We ran HSE06 with spin–orbit coupling on the interface of Zn<sub>0.5</sub>Cd<sub>0.0625</sub>Mg<sub>0.4375</sub>S<sub>0.25</sub>Se<sub>0.75</sub> with Zn<sub>0.3125</sub>Mg<sub>0.6875</sub>S<sub>0.5</sub>Se<sub>0.5</sub>, coherently strained to (001)-oriented ZnSe and found that its ΔE<sub>c</sub> (Zn<sub>0.3125</sub>Mg<sub>0.6875</sub>S<sub>0.5</sub>Se<sub>0.5</sub> relative to Zn<sub>0.5</sub>Cd<sub>0.0625</sub>Mg<sub>0.4375</sub>S<sub>0.25</sub>Se<sub>0.75</sub>) is 0.153 eV, its ΔE<sub>v</sub> (Zn<sub>0.5</sub>Cd<sub>0.0625</sub>Mg<sub>0.4375</sub>S<sub>0.25</sub>Se<sub>0.75</sub> relative to Zn<sub>0.3125</sub>Mg<sub>0.6875</sub>S<sub>0.5</sub>Se<sub>0.5</sub>) is 0.398 eV, its calculated band gap of Zn<sub>0.5</sub>Cd<sub>0.0625</sub>Mg<sub>0.4375</sub>S<sub>0.25</sub>Se<sub>0.75</sub> is 2.847 eV and its calculated band gap of Zn<sub>0.3125</sub>Mg<sub>0.6875</sub>S<sub>0.5</sub>Se<sub>0.5</sub> is 3.398 eV.